We ran r2SCAN meta-GGA on chalcopyrite BeGeP2 (116) and found that its surface energy is 1.2 J/m2.